Mg<sub>2</sub>NiWO<sub>6</sub> (magnesium nickel tungsten oxide) (space group #146), temperature: 600 K; r²SCAN+U; median free path ℓ of the phonons that carry heat: 25 nm; median phonon group velocity (heat-carrying modes): 3.6 km/s; median lifetime of heat-carrying phonons: 5.7 ps
VRhSb (vanadium rhodium antimonide) (space group #216); r²SCAN; density of states within about 0.2 eV of the Fermi energy: 0.689 states/eV per atom; average electron speed at the Fermi level: 1.849 10⁵ m/s; spin polarization P close to the Fermi level: 99.30 %; highest spin moment of any atom: 1.263 μB